Simulation summary

Calculations on NbO(PO₄) (space group #62) with DFT (r2SCAN) yield a compression modulus of 60 GPa.
With DFT (r2SCAN), we obtain for Y3Rh2AuZn3 (space group P-62m) a compression modulus of 101 GPa.
With hybrid DFT (HSE06), we obtain for LaNb₂Ru₃ (space group #123) a compression modulus of 174 GPa.
Calculations on MgZn₅S₄Te₂ (space group #8) with DFT-PBEsol yield a compression modulus of 62 GPa.
Calculations on Pt5NiGeSi2 (space group I-4m2) with PET-OMat-S (machine-learned potential) yield a compression modulus of 177 GPa.
Calculations on Sr₂RhN (space group #123) with r2SCAN+rVV10 yield a compression modulus of 62 GPa.
With DFT (r2SCAN), we obtain for Mn2RuN (space group R3m) a compression modulus of 169 GPa.
Calculations on CaAgGa (space group Imm2) with DFT (r2SCAN) yield a compression modulus of 59 GPa.